First-principles data

Sc2MgS4 (R3m)
functional: DFT-LDA
unit cell volume (hexagonal axes, 21 atoms): 454.7 Å³